Compound & Space group & Case & Functional & Result \\
\hline
MgAl$_4$O$_7$ & C2/c & holes in the valence band & r2SCAN + spin-orbit coupling & thermopower at 900 K for a doping level of 1e+18 cm⁻³ 847 uV/K; thermopower at 900 K for a doping level of 1e+19 cm⁻³ 649 uV/K; thermopower at 900 K for a doping level of 1e+20 cm⁻³ 451 uV/K; thermopower at 900 K for a doping level of 1e+21 cm⁻³ 257 uV/K \\
Sr2Ni3AgSb4 & P-4m2 & - & r²SCAN & dip position in the reflection spectrum 530 nm; reflectance at the dip 28 % \\
Na$_2$O$_2$ (sodium peroxide) & P$\bar{6}$2m & - & r²SCAN & frequency ω of the strongest infrared-active mode 318 1/cm; maximum IR mode intensity 212 km/mol; total IR intensity 604 km/mol; ω$_{LO}$,max 437 1/cm \\
NbPt9Al2 & P4/mmm & - & r²SCAN & N(E$_F$) with SOC 0.40 per eV per atom; atomisation energy per atom including spin-orbit effects 5.70 eV per atom \\